Calculated properties

Ba2PdPtCu6 (R-3m) by r2SCAN -> plasmonic quality −ε1/ε2 at 633 nm 0.41, sunlight absorbed by an opaque piece 44 %, daylight through a 10 nm film 31 %, width of hyperbolic range 0.00 eV, mean interband ε2 from 800 to 2500 nm 31